At the r2SCAN+rVV10 level, In2Hf2(Se2)(P2Se6)Se4 [#2] shows an average volume per atom of 25.8 A^3/atom.
At the r2SCAN+rVV10 level, MgZnSe2 [#31] shows a crystallographic density Dx of 4.25 g cm⁻³, an energy relative to the most stable decomposition products of 25 meV atom⁻¹ and a cohesive energy per atom of 3.35 eV per atom.
At the r2SCAN level, MgBeGe2P4 [#82] (-1% (110) biaxial strain) shows a min. optical phonon freq. at Γ (imag. as negative) of 122.2 cm^-1.
At the r2SCAN level, Li2MgW2O8 [#2] shows a ΔE_hull of 0.0 meV atom⁻¹, a cohesive energy per atom of 5.88 eV per atom, a crystallographic density Dx of 6.54 g cm⁻³ and a formation energy per atom including spin-orbit coupling of -2.524 eV per atom.